Sc2PdB6 [Pbam, #55] by r2SCAN meta-GGA → mean imaginary dielectric constant ε₂ due to interband transitions at wavelengths of 800 to 2500 nm 33
Rh8Ir [I4/mmm, #139] by r2SCAN meta-GGA → mean imaginary dielectric constant ε₂ due to interband transitions at wavelengths of 800 to 2500 nm 65
Ag8ZnAl2 [C2/m, #12] by r2SCAN meta-GGA → mean imaginary dielectric constant ε₂ due to interband transitions at wavelengths of 800 to 2500 nm 35
MgTiAl2 [P4/mmm, #123] by r2SCAN meta-GGA → mean imaginary dielectric constant ε₂ due to interband transitions at wavelengths of 800 to 2500 nm 37
ScTaFe2 [P4/mmm, #123] by r2SCAN meta-GGA → mean imaginary dielectric constant ε₂ due to interband transitions at wavelengths of 800 to 2500 nm 30